Task: estimate the r²SCAN result for Ba$_3$Co$_4$Sn$_{16}$ (I4/mmm, tetragonal).
Answer: conventional cell volume (Z = 2) 1202 Å³

Task: estimate the PBEsol result for NbCoSn half-Heusler.
Answer: unit cell volume (Z = 4) 204.5 Å³

Task: estimate the PBEsol result for Ta$_4$AuC$_2$P (P$\bar{6}$m2, hexagonal).
Answer: conventional cell volume 111.1 Å³ and number of atoms in the cell 8

Q: What does PET-MAD-S 1.6 (machine-learned potential) give for ScZr$_4$N$_4$ (I4/m, tetragonal)?
A: The unit cell volume (Z = 2) is 241.4 Å³ and the volume per atom is 13.41 Å³.

Task: estimate the PET-OMat-S (machine-learned potential) result for LuAuGe (P6$_3$mc, hexagonal).
Answer: volume of the conventional unit cell 121.6 Å³, number of formula units Z 2 and volume per atom 20.27 Å³

Q: What does SevenNet-l3i5 (machine-learned potential) give for Sr$_2$ScPt$_4$Ga$_3$ (P$\bar{4}$m2, tetragonal)?
A: The cell volume V (Z = 1) is 208.9 Å³.

Task: estimate the LAK result for SrCaSi (Pnma, orthorhombic).
Answer: unit cell volume (12 atoms) 363.2 Å³

Task: estimate the vdW-DF-cx result for MgSiP$_2$ (Pna2$_1$, orthorhombic).
Answer: cell volume (16 atoms) 341.3 Å³

Task: estimate the r2SCAN+rVV10 result for Ge$_3$Ir$_2$Se$_3$ (R$\bar{3}$, rhombohedral).
Answer: conventional cell volume (hexagonal axes) 951.4 Å³, number of atoms in the cell 48 and volume per atom 19.82 Å³

Q: What does PET-OMAD-S+D3(BJ) (machine-learned potential) give for anatase TiO$_2$ (I4$_1$/amd, tetragonal)?
A: The unit-cell volume (12 atoms) is 133.5 Å³.

Q: What does r2SCAN+rVV10 give for ordered Ge$_{0.4}$Si$_{0.6}$Se (Pnma, orthorhombic)?
A: The volume of the conventional unit cell (40 atoms) is 904.4 Å³.

Q: What does r²SCAN give for Mo2W5 (R-3m)?
A: The cell volume V (hexagonal axes, 21 atoms) is 332.7 Å³.

Task: estimate the PBEsol result for MgZnTe$_2$ (P$\bar{4}$m2, tetragonal) (remark: doubtful).
Answer: volume of the conventional unit cell 122.2 Å³ and number of formula units Z 1

Task: estimate the MACE-MPA-0 (machine-learned potential) result for omega-phase Ti.
Answer: conventional cell volume 51.01 Å³ and number of atoms in the cell 3

Q: What does r²SCAN give for MnFeCo$_2$ (P4/mmm, tetragonal)?
A: The unit-cell volume is 46.16 Å³ and the number of atoms in the cell is 4.

Task: estimate the PBE+U result for EuSm$_2$S$_4$ (I$\bar{4}$2d, tetragonal).
Answer: cell volume V 633.9 Å³ and number of formula units Z 4

Task: estimate the r²SCAN result for FeB$_2$ (P6$_3$/mmc, hexagonal).
Answer: unit cell volume 45.06 Å³ and number of atoms in the cell 6

Q: What does r2SCAN+U give for La2Mo3O12 (C2/c)?
A: The unit cell volume (Z = 4) is 1034 Å³.

Q: What does PBEsol give for orthorhombic perovskite CaTiO$_3$?
A: The unit cell volume is 220.6 Å³ and the number of formula units Z is 4.

Q: What does r²SCAN give for SrPbMgH6 (P3m1)?
A: The volume of the unit cell (Z = 1) is 111.9 Å³.

Task: estimate the r²SCAN result for HfCoNiZn (F$\bar{4}$3m, cubic).
Answer: cell volume (16 atoms) 213.9 Å³

Task: estimate the r²SCAN result for Y$_3$LuSc$_4$In$_4$O$_2$ (Amm2, orthorhombic).
Answer: unit cell volume (28 atoms) 623.1 Å³

Task: estimate the TM result for Hf$_5$Mo$_4$ (P$\bar{3}$m1, trigonal).
Answer: unit cell volume 166.5 Å³ and number of formula units Z 1

Task: estimate the PET-OMat-S+D3(BJ) (machine-learned potential) result for Sr2HfO4 (Pbam).
Answer: volume of the conventional unit cell (Z = 2) 207.4 Å³

Task: estimate the PBEsol result for marcasite FeTe2 (Pnnm).
Answer: volume of the unit cell 122.2 Å³, number of formula units Z 2 and volume per atom 20.37 Å³

Task: estimate the PBE result for HfGeSiSe6 (P2).
Answer: unit cell volume 344.8 Å³, number of atoms in the cell 9 and volume per atom 38.31 Å³

Q: What does r²SCAN give for Sc$_2$FeIn (P4/mmm, tetragonal)?
A: The cell volume (4 atoms) is 77.76 Å³.

Task: estimate the GFN1-xTB (tight binding) result for TaNb6 (I4/mmm).
Answer: cell volume V (Z = 2) 263.2 Å³

Q: What does LDA give for CdGe$_2$As$_2$ (R$\bar{3}$m, rhombohedral)?
A: The conventional cell volume (hexagonal axes, 15 atoms) is 300.9 Å³.

Task: estimate the PBEsol result for Pb$_7$Zr$_8$GeO$_{24}$ (P1, triclinic).
Answer: cell volume V 569.6 Å³, number of formula units Z 1 and volume per atom 14.24 Å³

Task: estimate the MACE-MPA-0 (machine-learned potential) result for Zr3Rh2PdAl3 (P-62m).
Answer: volume of the conventional unit cell 156.5 Å³, number of atoms in the cell 9 and volume per atom 17.39 Å³

Task: estimate the SevenNet-l3i5 (machine-learned potential) result for UPb (Pm-3m).
Answer: unit cell volume (Z = 1) 56.08 Å³